Simulation summary

When Ag7Cu2 in No. 162 (under an applied pressure of 6 GPa) is calculated with HSE, the electronic density of states near the Fermi level (within about 0.2 eV) is 0.200 states/eV per atom.

When BiNb2S6 in No. 12 (ε_biax = -0.5% in the (001) plane) is calculated with GGA-PBEsol, the electronic density of states near the Fermi level (within about 0.2 eV) is 0.243 states/eV per atom, the E_strain is 0.634 meV/atom and the ⟨σ_∥⟩ (tension positive) is -0.629 GPa.

We ran rVV10 on SnSeTe in No. 12 and found that its electronic density of states near the Fermi level (within about 0.2 eV) is 0.537 states/eV per atom, its Voigt–Reuss–Hill shear modulus is 11.83 GPa, its modulus of elasticity (Hill average) is 32.59 GPa, its Poisson's ratio (Voigt–Reuss–Hill average) is 0.377, its polycrystalline P-wave velocity is 3.143 km s⁻¹ and its polycrystalline transverse sound velocity is 1.397 km s⁻¹.

We ran HSE on NiCuScY in No. 216 and found that its electronic density of states near the Fermi level (within about 0.2 eV) is 0.559 states/eV per atom and its Fermi-surface average of v_F is 6.108 10⁵ m/s.

We ran v2-sregTM on Pt3Ag2IrMo2 in No. 25 (at the lattice parameters of Mo2IrCo2Pt3) and found that its electronic density of states near the Fermi level (within about 0.2 eV) is 0.832 states/eV per atom.

When MoNi in P4/mmm (on the lattice of MoIr) is calculated with GGA-PBEsol, the electronic density of states near the Fermi level (within about 0.2 eV) is 1.275 states/eV per atom, the Fermi-surface average of v_F is 3.337 10⁵ m/s, the largest single-site spin moment (m_max) is 0.000 μ_B, the Drude plasma energy ħω_p averaged over directions is 5.988 eV, the intraband plasma energy for polarisation parallel to the basal plane is 6.392 eV and the ω_p ∥ c is 5.083 eV.

When a (010) thin film of Al7Ga2W2 (film thickness ~12 Å, plane indexed on the ordered lattice, Cd replacing the outermost Ga atoms) is calculated with BEEF-vdW, the electronic density of states near the Fermi level (within about 0.2 eV) is 0.502 states/eV per atom.

We ran SOGGA on LuRuIrGa2 in I-4m2 (on the lattice of LaRuIrGa2) and found that its electronic density of states near the Fermi level (within about 0.2 eV) is 0.401 states/eV per atom.

We ran DFT-LDA on PdSi2 in No. 12 and found that its electronic density of states near the Fermi level (within about 0.2 eV) is 0.276 states/eV per atom.

We ran r²SCAN on MnCoCaGe2 in No. 119 (ε_biax = +1% in the (001) plane) and found that its electronic density of states near the Fermi level (within about 0.2 eV) is 0.687 states/eV per atom, its spin polarisation near the Fermi level is -26.96 %, its largest single-site spin moment (m_max) is 3.618 μ_B, its E_strain is 5.301 meV/atom and its ⟨σ_∥⟩ (tension positive) is 2.444 GPa.

We ran vdW-DF-cx on Sn2Ag2LaSr in No. 164 (at the lattice parameters of SrLaAg2Ge2) (remark: doubtful: it relaxed to a cell whose proportions differ from the given one's by over 8%) and found that its electronic density of states near the Fermi level (within about 0.2 eV) is 0.510 states/eV per atom.

When Co3MnHf2 in No. 166 is calculated with DFT-LDA, the electronic density of states near the Fermi level (within about 0.2 eV) is 1.114 states/eV per atom, the spin polarisation near the Fermi level is 7.98 %, the Voigt–Reuss–Hill shear modulus is 98.94 GPa, the modulus of elasticity (Hill average) is 258.5 GPa, the elastic constant C11 is 364.2 GPa and the elastic constant C12 is 123.1 GPa.

When CuCo2Ti3 in No. 164 is calculated with HSE (remark: doubtful), the electronic density of states near the Fermi level (within about 0.2 eV) is 0.327 states/eV per atom, the spin polarisation near the Fermi level is 49.51 % and the largest single-site spin moment (m_max) is 1.775 μ_B.

We ran r²SCAN on a (1 1 0)-oriented surface of Pd3NbMg2 in No. 123 (6.2 Å thick film) and found that its electronic density of states near the Fermi level (within about 0.2 eV) is 0.537 states/eV per atom.

We ran OFR2 on Ni4Sr2Si3 in No. 119 (remark: doubtful) and found that its electronic density of states near the Fermi level (within about 0.2 eV) is 0.713 states/eV per atom.

We ran HSE on ScPdNiIn in F-43m and found that its electronic density of states near the Fermi level (within about 0.2 eV) is 0.419 states/eV per atom, its Fermi-surface average of v_F is 7.511 10⁵ m/s, its Voigt–Reuss–Hill shear modulus is 47.30 GPa, its modulus of elasticity (Hill average) is 126.2 GPa, its elastic constant C11 is 164.7 GPa and its elastic constant C12 is 107.5 GPa.

We ran GGA-PBEsol on Al2IrRh in No. 225 and found that its electronic density of states near the Fermi level (within about 0.2 eV) is 0.332 states/eV per atom, its Fermi-surface average of v_F is 4.451 10⁵ m/s, its Voigt–Reuss–Hill shear modulus is 98.90 GPa, its modulus of elasticity (Hill average) is 259.4 GPa, its elastic constant C11 is 318.4 GPa and its elastic constant C12 is 185.1 GPa.

When Th2NiMgN4 in No. 25 (+3% shear deformation between [001] and [100]) is calculated with r2SCAN+SOC, the electronic density of states near the Fermi level (within about 0.2 eV) is 0.193 states/eV per atom, the E_strain is 0.853 meV/atom and the shear stress τ is 0.606 GPa.

When MgZr in P4/nmm is calculated with vdW-DF-cx, the electronic density of states near the Fermi level (within about 0.2 eV) is 0.655 states/eV per atom and the Fermi-surface average of v_F is 4.233 10⁵ m/s.

When a (1 1 0)-oriented surface of Mn4CrNb5 in No. 123 (8.6 Å thick film) is calculated with AM05, the electronic density of states near the Fermi level (within about 0.2 eV) is 0.829 states/eV per atom, the spin polarisation near the Fermi level is -23.81 % and the largest single-site spin moment (m_max) is 2.275 μ_B.

When CuPdCo4 in No. 174 (uniaxial strain ε = +1.6% along [11-20]) is calculated with TM, the electronic density of states near the Fermi level (within about 0.2 eV) is 0.845 states/eV per atom, the spin polarisation near the Fermi level is -66.75 % and the largest single-site spin moment (m_max) is 1.823 μ_B.

We ran r²SCAN on HfTiSb in No. 107 and found that its electronic density of states near the Fermi level (within about 0.2 eV) is 0.984 states/eV per atom, its Fermi-surface average of v_F is 2.239 10⁵ m/s, its Drude plasma energy ħω_p averaged over directions is 2.945 eV, its intraband plasma energy for polarisation parallel to the basal plane is 2.662 eV, its ω_p ∥ c is 3.442 eV and its orientationally averaged ρλ figure of merit is 14.74 10⁻¹⁶ Ω m².

We ran r²SCAN on a (001) film of CsF2 (about 11 Å thick, with Cl for the outermost F) (remark: doubtful: the average over energy may be far from the value at the Fermi level itself, and can even change the other way) and found that its electronic density of states near the Fermi level (within about 0.2 eV) is 1.707 states/eV per atom.

When CaCu5-type Pt5Sr (ε_biax = +2.4% in the (10-10) plane) is calculated with GGA-PBEsol, the electronic density of states near the Fermi level (within about 0.2 eV) is 0.632 states/eV per atom, the E_strain is 20.60 meV/atom and the ⟨σ_∥⟩ (tension positive) is 7.322 GPa.

We ran OFR2 on ordered LaPtSi0.5Ge1.5 in No. 38 (uniaxial strain ε = -3% along [001]) and found that its electronic density of states near the Fermi level (within about 0.2 eV) is 0.369 states/eV per atom.

We ran DFT-LDA on Z-phase CrTaN (ε_biax = -0.75% in the (001) plane) and found that its electronic density of states near the Fermi level (within about 0.2 eV) is 0.349 states/eV per atom.

When Zr5WZn2 in I4/mmm is calculated with HSE03+SOC, the electronic density of states near the Fermi level (within about 0.2 eV) is 0.975 states/eV per atom.

When HfSeTe in No. 5 is calculated with r2SCAN+D3(BJ), the electronic density of states near the Fermi level (within about 0.2 eV) is 0.090 states/eV per atom.

When WCo in No. 221 is calculated with HLE17 (remark: not the ground state), the electronic density of states near the Fermi level (within about 0.2 eV) is 0.781 states/eV per atom, the spin polarisation near the Fermi level is 10.82 % and the largest single-site spin moment (m_max) is 1.689 μ_B.

When CuMnCeGe2 in No. 119 is calculated with r²SCAN (remark: doubtful: the cell isn't fully relaxed), the electronic density of states near the Fermi level (within about 0.2 eV) is 1.866 states/eV per atom, the spin polarisation near the Fermi level is 70.51 % and the largest single-site spin moment (m_max) is 3.718 μ_B.

We ran TPSS on HfAsN in No. 129 and found that its electronic density of states near the Fermi level (within about 0.2 eV) is 0.119 states/eV per atom.

We ran HSE on Ta2Co7 in C2/m and found that its electronic density of states near the Fermi level (within about 0.2 eV) is 0.372 states/eV per atom, its spin polarisation near the Fermi level is -10.15 % and its largest single-site spin moment (m_max) is 2.042 μ_B.